Cd4Bi3SbO14 (C2/m, monoclinic)
functional: DFT (r2SCAN)
mean distance from the Cd site to its first shell of neighbours: 2.498 Å